Calculated properties

According to r2SCAN with HSE06 band edges, ZrVSi/diamond(110) (remark: this method failed its lab check) has an electron barrier height of 4.04 eV and a hole barrier height of 1.25 eV.
At the r2SCAN+rVV10 level, glassy Te₄₂As₂₉Ge₁₆Si₁₃ (remark: a learned potential made the glass) shows a mean Z*_As of -0.15 e, a mean Z*_Ge of 1.76 e, a mean Z*_Si of 1.73 e and a mean Z*_Te of -1.12 e.
At the r2SCAN+U level, chromium(III) vanadate [C2/m, monoclinic] shows a convex hull distance ΔE_hull of 31 meV/atom and a ρ of 4.08 g/cm3.
According to r2SCAN, MoPr₂C₂ [P4₂/mnm, tetragonal] has a temperature coefficient of resistivity at 300 K of 0.43 % per K, a specific electrical resistance at 77 K of 12 μΩ·cm, a resistivity of a 8 nm nanowire along the most favorable of the three axes at 300 K of 110 μΩ·cm, a current-weighted carrier mean free path ℓ (300 K) of 3.0 nm, a transport relaxation time τ_tr (Drude model, 300 K) of 9.7 fs and an electronic contribution to the thermal conductivity at 300 K (Wiedemann–Franz law) of 6.5 W/(m·K).
At the r2SCAN+U level, Cu₂Rb₃F₆ [I4/mmm, tetragonal] shows a Fermi-level DOS projected onto Cu 3d orbitals (per eV per Cu atom) of 0.80 and a Fermi-level DOS projected onto F 2p orbitals (per eV per F atom) of 0.038.
At the r2SCAN level, YAm4N5 [I4/m] shows a calculated E_gap of 0.00 eV.
At the HSE06 level, BaGe₇P₁₂ [R-3, rhombohedral] shows a calculated lowest direct bandgap of 1.73 eV.
According to r2SCAN, Zn₆NbZr₂ [P6/mmm, hexagonal] has a reflectivity (450 nm) of 45 %, a reflectivity (550 nm) of 51 %, a reflectivity (633 nm) of 52 % and a reflectivity (650 nm) of 53 %.
According to r2SCAN, Al₂Cu₄TiHf [P4/mmm, tetragonal] has a 3p-projected electron count per Al site in the occupied bands of 2.8 and a mean energy of the filled aluminum 3p states measured from the Fermi level of -3.67 eV.
According to HSE06, Ta₃AgO₈ [Ibam, orthorhombic] has a calculated lowest direct bandgap of 3.80 eV, a calculated band-gap energy (incl. SOC) of 3.75 eV, a ρ of 9.74 g/cm3 and a ΔE vs. competing phases of 21 meV/atom.
At the r2SCAN+rVV10 level, Bi₂Te [P-3m1, trigonal] shows an elastic shear modulus of 20 GPa and a Young's modulus of elasticity of 50 GPa.
According to r2SCAN+rVV10, InAsTe3 [P21/m] has a CIELAB lightness L* of 79, a CIELAB a* of 0.00, a b* value of -3 and a chroma in the CIE L*a*b* colour space of 3.
According to r2SCAN-L, TaTlS₃ [Pnma, orthorhombic] has a ΔH_f of -0.96 eV per atom.
According to r2SCAN, Co₄MgY [F-43m, cubic] has a d ln M/d ln V of 0.88 and a bulk modulus under hydrostatic loading of 120 GPa.
According to SCAN+rVV10, WMo₃Se₁₂ [Cm, monoclinic] (remark: doubtful: the gap is so narrow that the bands may be inverted) has a directional harmonic mean hole mass ⟨1/m_h*⟩⁻¹ of 0.428 m₀.
According to r2SCAN, Ru₄Sr₃Ge₄ [I-43m, cubic] has a minimum Ru–Ge interatomic distance of 2.47 Å and a minimum Sr–Ge interatomic distance of 3.16 Å.